Calculated properties

GaSb
functional: DFT-LDA
estimated Vickers hardness (empirical correlation): 4.936 GPa
speed of sound (longitudinal, polycrystalline): 4.155 km s⁻¹
vt (polycrystal): 2.384 km s⁻¹
θD from elastic constants: 260.8 K
lab value: microindentation hardness 4.48 GPa, longitudinal speed of sound 4.3 km/s, transverse speed of sound 2.52 km/s, Debye temperature 266.1 K (zincblende, from elastic constants, referred to 0 K)

Ti2RuAl (space group #123)
functional: r2SCAN meta-GGA
interband contribution to ε2 at 3 eV: 20
interband contribution to ε2 at 5 eV: 8.9

K2AuP (space group Cmcm)
functional: r2SCAN meta-GGA
rigidity modulus: 11 GPa
Young's modulus E: 30 GPa

La2GeMoO8 (space group #82), +0.8% biaxial strain in the (001) plane
functional: revM06
calculated minimum direct band gap: 6.177 eV